Calculated properties

Formula; Space group; Functional; Bulk elastic modulus [GPa]
La2AlSn2; C2/m; r2SCAN meta-GGA; 55
tetragonal Gd1 Np1 O4; P4/mmm; r2SCAN meta-GGA; 203